Calculated properties

intermetallic ZrCrIr6 [P4/mmm] | DFT (LDA) | total magnetic moment per formula unit 0.42 μB
rutile vanadium(IV) oxide | optPBE-vdW | net moment 1.00 μB/formula unit
Rh7WSe36Cl24 [P1] | r²SCAN+rVV10 (remark: the magnetic order is undecided) | magnetic moment 3.00 μB per formula unit
intermetallic Fe7Pt [I4/mmm] | DFT (LDA) (remark: another spin order may be lower) | net moment per formula unit 16.57 μB
PdMnO2 [R-3m] | PBEsol+SOC (remark: another spin order may be lower) | magnetic moment 3.09 μB/formula unit
Au2MnSiS3Te [Cm] | DFT (r2SCAN) (remark: another spin order may be lower) | net moment 5.00 μB per formula unit
Ti4MoGe3 (titanium molybdenum germanide) [I4/mcm] | DFT (r2SCAN) | magnetic moment 0.00 μB/formula unit
Fe5Ni4Si3 (iron nickel silicide) [C2/m] | N12 (remark: another spin order may be lower) | total spin moment per formula unit 8.94 μB
LuSc7O4 (lutetium scandium oxide) [R3m] | DFT (r2SCAN) | magnetic moment 0.01 μB/formula unit
CuCd2InS4 (copper cadmium indium sulfide) [I-42m] | r²SCAN+rVV10 | magnetic moment 0.00 μB/formula unit
calcite-type manganous carbonate | vdW-DF-cx (remark: in its own antiferromagnetic order) | net moment per formula unit 0.00 μB
intermetallic La3Co2TlSn6 [Cmmm] | r²SCAN+rVV10 (remark: the magnetic order is undecided) | magnetic moment per formula unit 1.57 μB
brownmillerite Sr2MnAlO5 | hybrid DFT (HSE06) | net moment 0.00 μB/formula unit
ytterbium orthoarsenate [Cmcm] | hybrid DFT (HSE06) | total spin moment per formula unit 0.00 μB
TlAgCdTe3 [Cm] | r²SCAN+rVV10 | total spin moment 0.00 μB per formula unit
BaAs2O6 [R3] | DFT (r2SCAN) | net magnetic moment per formula unit 0.00 μB
intermetallic Li2PdAl [F-43m] | DFT (r2SCAN) | net magnetic moment 0.00 μB/formula unit
Lu2CuTiO6 (lutetium copper titanium oxide) [P21/c] | r²SCAN+U | magnetic moment 0.00 μB per formula unit
LaCuO2 (lanthanum copper oxide) [Pa-3] | r²SCAN+U | total spin moment 0.00 μB/formula unit
Bi2CuCoO6 [I4/m] | r²SCAN+U+rVV10 | total spin moment 2.0 μB/formula unit
Pd4PbP8 (palladium lead phosphide) [P-1] | DFT (r2SCAN) | magnetic moment 0.00 μB per formula unit
NaRuO3 (sodium ruthenium oxide) [R-3c] | DFT (r2SCAN) (remark: not the ground state) | net moment 2.27 μB per formula unit
dineodymium triselenide [P-3m1] | DFT (PBEsol) (remark: another spin order may be lower) | total spin moment 6.0 μB per formula unit
Ca4MnSe5 (calcium manganese selenide) [R-3m] | r²SCAN+rVV10 | net magnetic moment per formula unit 0.00 μB